DFT results

Calculations on Zr3S2Se4 (P-3m1, #164) (+2% biaxial strain in the (0001) plane, other dimensions held) with SCAN+rVV10 yield a strain energy of 8.788 meV/atom and a mean biaxial stress (tension positive) of 2.826 GPa. Calculations on HfSiO4 (I41/amd) (at 20 GPa) with r2SCAN yield a relative volume change of -6.775 %. With r2SCAN+rVV10 with HSE06 band edges, we obtain for the monoclinic CuAl(11-2)/cubic BeSe(110) interface (remark: this method failed a lab check: a barrier's change between two metals on one substrate) a Schottky barrier Φ_n of 1.54 eV and a Schottky barrier Φ_p of 1.79 eV. With r2SCAN+rVV10, we obtain for La4GeAsN (Cmcm, #63) a main component V_zz of the EFG tensor at Ge of -4.62 ×10²¹ V/m², a η of the EFG at Ge of 0.29, an absolute value of eQV_zz/h at the germanium nucleus of 21.9 MHz, a highest nuclear quadrupole resonance frequency of germanium of 3.62 MHz, a main component V_zz of the EFG tensor at As of -5.90 ×10²¹ V/m² and a η of the EFG at As of 0.55. Calculations on SrAg2SnSe2S2 (C2, #5) (at 300 K) with r2SCAN+rVV10 yield a median phonon MFP for thermal transport of 7.4 nm, a median phonon group velocity (heat-carrying modes) of 1.5 km s⁻¹ and a thermal-conductivity-weighted median phonon lifetime of 4.8 ps. Calculations on the cubic GaP(110)/tetragonal CuAlS2(110) heterointerface with r2SCAN+rVV10 with HSE06 band edges (remark: not checked against measurements) yield a VBO (film − the substrate) of 0.66 eV and a CBO (film − the substrate) of -0.27 eV. With r2SCAN, we obtain for MgZn2TeO6 (C2/c, #15) a minimum Te–O interatomic distance of 1.91 Å, a minimum Zn–O interatomic distance of 1.92 Å and a minimum Mg–O interatomic distance of 2.04 Å. With r2SCAN, we obtain for Rh2Pt5Cu2 (C2/m, #12) a computed fundamental gap including spin–orbit effects of 0.00 eV. With r2SCAN+U, we obtain for Ag2NiCl6 (C2/m, #12) a formation energy of -0.66 eV per atom. With HSE06, we obtain for defect chalcopyrite cadmium gallium telluride a computed E_g^dir of 2.02 eV and a computed fundamental gap including spin–orbit effects of 1.71 eV. With r2SCAN+U, we obtain for Rb2UCl5F (Cm) a cell volume per atom of 31.5 Å3/atom. With r2SCAN with HSE06 band edges, we obtain for Ga vacancy in Zn2GaO2N (Cmc21) (in equilibrium with the phases into which the crystal would decompose) a defect formation energy of the +2 charge state for E_F at the valence band edge of 3.54 eV, a defect formation energy of the +1 charge state for E_F at the valence band edge of 4.49 eV, a defect formation energy of the -1 charge state for E_F at the valence band edge of 8.27 eV, a defect formation energy of the -2 charge state for E_F at the valence band edge of 10.94 eV and a defect formation energy of the -3 charge state for E_F at the valence band edge of 14.35 eV. With r2SCAN+rVV10, we obtain for ordered Ba0.75Sr0.25O2 (Cmmm, #65) a bulk modulus B of 83 GPa. With PBE0-1/3, we obtain for Cu4In3GaO8 (P-3m1) a computed direct band gap of 4.399 eV. Calculations on SrPdGa (P21/c, #14) with r2SCAN yield an electronic DOS at the Fermi energy of 0.36 per eV per atom. Calculations on CuHgPtO4 (Imma, #74) with r2SCAN+U yield an energy above hull (E_hull) of 0.0 meV/atom, a D_calc of 9.92 g cm⁻³ and a formation energy E_f calculated with spin–orbit coupling (SOC) of -0.705 eV per atom. Calculations on GeV2O6 (P-1) (at 300 K) with r2SCAN+U yield a median speed of heat-carrying phonons along the highest-κ direction of 3.6 km s⁻¹ and a κ-weighted median phonon lifetime for transport along the most conductive direction of 6.1 ps. Calculations on cation-ordered orthorhombic zinc titanium nitride with r2SCAN, for one domain at 0 K yield a magnitude of the longitudinal piezoelectric coefficient d_33 along c of 7.0 pC/N. With r2SCAN+U, we obtain for La5MnOs3O16 (P-1) a rigidity modulus of 61.8 GPa, a modulus of elasticity in tension of 163 GPa, a Poisson's ratio ν of 0.32, a D_calc of 8.05 g cm⁻³, a B of 149 GPa and an elastic anisotropy (universal index) of 0.24. With r2SCAN, we obtain for Hf4CuZn3 (P4/mmm, #123) an average volume of hafnium atoms by Bader partitioning of 16.3 Å³, an average volume of copper atoms by Bader partitioning of 18.0 Å³ and an average volume of zinc atoms by Bader partitioning of 18.7 Å³. With r2SCAN, we obtain for W4Ir4MnCo7 (Cm) (far pair) an electronic density of states near the Fermi level (within about 0.4 eV) of 0.593 states/eV per atom, a spin polarization near the Fermi level of -3.45 %, a total spin moment m_s of the cell of 18.09 μ_B, a maximum site-projected spin moment of 3.191 μ_B and an E_int of the pair (< 0 for attraction) of 0.007 eV. With HSE06 with spin–orbit coupling, we obtain for holes in the valence band of weberite calcium pyroantimonate a largest ratio of power factor to scattering time at 300 K of 14 ×10¹⁰ W/(m K² s), a largest ratio of power factor to scattering time at 600 K of 25 ×10¹⁰ W/(m K² s) and a largest ratio of power factor to scattering time at 900 K of 28 ×10¹⁰ W/(m K² s). With MACE-MPA-0 (machine-learned potential), we obtain for ordered Sr0.5Ca0.5O (I41/amd, #141) (+1.5% uniaxial strain along [110]) a strain energy of 1.625 meV/atom and a uniaxial stress (+ tensile, − compressive) of 2.169 GPa. Calculations on the point defect V_N^{×} in InHf4N3 (P63/mmc, #194) (N-rich) with r2SCAN yield a formation energy of 3.77 eV.